DFT results

We ran DFT-r2SCAN on SrPdCl4 in I4/mcm and found that its unit cell volume (Z = 4) is 612.7 Å³.
We ran PET-OMat-S (machine-learned potential) on omega-Mo and found that its unit cell volume (3 atoms) is 48.14 Å³.
When GeSi4O(AsO4)6 in R-3, No. 148 is calculated with DFT-r2SCAN, the unit cell volume (hexagonal axes, Z = 3) is 1454 Å³.
We ran DFT-PBEsol on Cd2SnSiBi4 in I-4, No. 82 and found that its unit cell volume is 563.3 Å³ and its number of atoms in the cell is 16.
When keatite (SiO2) is calculated with non-SCC DFTB (tight binding), the unit cell volume is 482.8 Å³ and the number of atoms in the cell is 36.
We ran DFT (LDA) on Pb3Se2Te in C2/c and found that its unit cell volume (24 atoms) is 689.2 Å³.
When CdZn3S2Se2 in P3m1, No. 156 is calculated with DFT-PBEsol, the unit cell volume (8 atoms) is 177.5 Å³ and the volume per atom is 22.19 Å³.
We ran r2SCAN+rVV10 on Sr4As2BrCl in P2/m, No. 10 and found that its unit cell volume is 253.0 Å³ and its number of atoms in the cell is 8.
When Zn15Sn16GeO48 in R3, No. 146 is calculated with r2SCANh, the unit cell volume (hexagonal axes) is 2693 Å³, the number of atoms in the cell is 240 and the volume per atom is 11.22 Å³.
We ran DFT-PBEsol on Y2SeS2 in C2/m, No. 12 and found that its unit cell volume is 518.3 Å³ and its number of atoms in the cell is 20.
When V3O4 in I41md, No. 109 is calculated with r2SCAN+U, the unit cell volume (Z = 4) is 301.8 Å³.
When Cs3RbOBr2 in Immm, No. 71 is calculated with MACE-MPA-0 (machine-learned potential), the unit cell volume is 593.6 Å³, the number of atoms in the cell is 14 and the volume per atom is 42.40 Å³.
When InGa2As3 in P3m1, No. 156 is calculated with PET-OMat-S (machine-learned potential), the unit cell volume (Z = 1) is 154.7 Å³ and the volume per atom is 25.78 Å³.
When SrPdGe2As in I4mm, No. 107 is calculated with DFT-r2SCAN, the unit cell volume is 209.0 Å³, the number of atoms in the cell is 10 and the volume per atom is 20.90 Å³.
We ran DFT-r2SCAN on MoNiSi2 in P4/nmm, No. 129 and found that its unit cell volume (8 atoms) is 103.4 Å³ and its volume per atom is 12.93 Å³.
We ran PET-OMAD-S (machine-learned potential) on SnSiS2Se2 in C2, No. 5 and found that its unit cell volume is 316.8 Å³, its number of formula units Z is 2 and its volume per atom is 26.40 Å³.